1. Ga3PAs2 (space group C2/m): LDA volume of the conventional unit cell 211.3 Å³, number of formula units Z 2
2. ordered Hf0.5Zr0.5C (space group P4/mmm, tetragonal): PBEsol volume of the conventional unit cell (4 atoms) 49.93 Å³
3. Ca2BiCl (space group R-3m, rhombohedral): PBEsol unit cell volume (hexagonal axes) 356.9 Å³, number of atoms in the cell 12, volume per atom 29.74 Å³
4. Rb2S2 (space group P-62m): r²SCAN+rVV10 volume of the unit cell (Z = 3) 406.2 Å³
5. Pd4Ga (space group Cmmm, orthorhombic): PET-OMat-S (machine-learned potential) conventional cell volume (Z = 2) 163.0 Å³, volume per atom 16.30 Å³
6. HfGe3O8 (space group P-3m1, trigonal): PBEsol unit cell volume 126.1 Å³, number of formula units Z 1
7. ordered Ta0.5Nb0.5 (space group Fd-3m, cubic): BEEF-vdW unit cell volume (16 atoms) 292.5 Å³
8. HfGe2 (space group P-4m2): r2SCAN unit cell volume (12 atoms) 216.7 Å³